r2SCAN with HSE06 band edges predicts that a Zn_{Se} center in Be3Se4Zn (P-43m) has an E(-/2-) - E_VBM of 3.47 eV and an E_CBM - E(-/2-) of 0.09 eV.

DFT (r2SCAN) gives CuIrMg3PdY3 (P-6) a bulk modulus B_0 of 76 GPa.